First-principles data

[r2SCAN+rVV10] Rb2U3SnS8 [R3m]: U local moment = 1.89 μ_B
[r2SCAN] TaV4B6 [Cmmm]: Ta 5d PDOS per atom integrated over occupied states = 4.0, centre of gravity of the occupied Ta 5d states with respect to the Fermi energy = -4.92 eV, V 3d PDOS per atom integrated over occupied states = 3.9, centre of gravity of the occupied V 3d states with respect to the Fermi energy = -2.64 eV, B 2p PDOS per atom integrated over occupied states = 2.6, centre of gravity of the occupied B 2p states with respect to the Fermi energy = -5.21 eV